Within RPA on RPBE's orbitals, for r2SCAN's lowest face, LiZrGa2 in P4/mmm is found to have an E_surf (RPA) of 1.50 J/m2.
AuScO2 in No. 166 was studied in RPA on RPBE's orbitals, for r2SCAN's lowest face, where its E_surf (RPA) equals 0.94 J/m2.